First-principles data

Crystal & Space group & System & Theory & Remark & Result \\
\hline
Cr2MnCo & P4mm & - & DFT (r2SCAN) & - & colour parameter L* 78; CIE a* 2; b* -1; C* value in CIELAB color space 2 \\
rhombohedral BiSb3SeTe5 & R3m, rhombohedral & - & r2SCAN+D3(BJ) & - & lowest ω_opt(Γ) (< 0 if imaginary) 15.81 cm-1 \\
monoclinic ordered Ga0.25Al0.75N & Pm, monoclinic & magnesium incorporated on the gallium sublattice (MgGa) & r2SCAN with HSE06 band edges & further charges may be stable & acceptor ionization energy (0/-) 0.99 eV; (0/-) level's depth below the conduction band minimum 3.94 eV \\
triclinic C14H6Mn2O6 & P-1, triclinic & - & r2SCAN+D3(BJ) & doubtful & m_e* 6.39 m0 \\